When Li2HgGeS3Se (Cm) is calculated with AM05, the volume of the conventional unit cell (16 atoms) is 355.7 Å³.

We ran HSE06+D3(BJ) on Ga4TeS3 (P3m1) and found that its volume of the conventional unit cell is 182.1 Å³ and its number of atoms in the cell is 8.

We ran r2SCAN on La2U3O12 (P-3m1, trigonal) and found that its cell volume (Z = 1) is 232.9 Å³.

When Cu2HgSnTe2S2 (C2) is calculated with r2SCAN+rVV10, the conventional cell volume (16 atoms) is 401.4 Å³ and the volume per atom is 25.09 Å³.

When K2ReH9 (P-62m) is calculated with r2SCAN, the volume of the conventional unit cell is 434.2 Å³ and the number of formula units Z is 3.

When Lu2Ir2Ga (Immm, orthorhombic) is calculated with r2SCAN+rVV10, the unit-cell volume (10 atoms) is 189.2 Å³ and the volume per atom is 18.92 Å³.

We ran PBE+D3(BJ) on ZrSe2 (P-3m1, trigonal) and found that its unit cell volume is 72.96 Å³, its number of formula units Z is 1 and its volume per atom is 24.32 Å³.

When V5Si2C (I4/mcm, tetragonal) is calculated with PBE, the unit cell volume is 381.1 Å³ and the number of atoms in the cell is 32.